silver chromite (AgCrO₂) (No. 13), temp. 600 K by r²SCAN+U -> cubic force at classical thermal amplitudes (% of harmonic) 22, 4ph percentage of the scattering rate of heat-carrying modes 22, coherences' conductivity κ_C as a percentage of total lattice thermal conductivity 1
Pb₇STe₆ (No. 166) by DFT-PBEsol -> lowest ω_opt(Γ) (< 0 if imaginary) 23.17 1/cm, orientation-averaged phonon thermal conductivity at 300 K 1.325 W/(m·K), κ_ph(300 K) perpendicular to the c axis 1.220 W/(m·K), lattice thermal conductivity κ_L along c at 300 K 1.536 W/(m·K), mean κ_lat of the monoisotopic crystal at T = 300 K 1.328 W/(m·K)
phosphorus heptabromide (PBr₇) (No. 62) by r²SCAN+rVV10 -> pressure coefficient of the band gap dE_g/dP -197 meV/GPa, calculated band gap volume deformation potential 2.13 eV, calculated rate of change of the minimum vertical gap with the natural logarithm of volume 2.09 eV, bulk modulus 10.8 GPa
Al₂GaInN₄ (No. 121), (001) biaxial strain, ε = -1.2% by mBEEF -> calculated energy gap 2.46 eV
Ga₇Fe₅La (No. 44) by DFT-r2SCAN -> lanthanum electric field gradient (V_zz) 8.82 ×10²¹ V/m², asymmetry parameter of the electric field gradient at La 0.39, magnitude of the La quadrupole coupling constant 44.0 MHz, highest ν_NQR(La) 9.27 MHz
In₄Au₉ (No. 215) by DFT-r2SCAN -> ΔH_f -0.15 eV atom⁻¹
Al₃Ag₇ (No. 12) by DFT-PBEsol -> atomic volume 16.1 Å³/atom
BiSF (No. 62), holes by r²SCAN + SOC -> S (900 K, doping 1e+18 cm⁻³) 808 μV K⁻¹, S (900 K, doping 1e+19 cm⁻³) 610 μV K⁻¹, S (900 K, doping 1e+20 cm⁻³) 412 μV K⁻¹, S (900 K, doping 1e+21 cm⁻³) 216 μV K⁻¹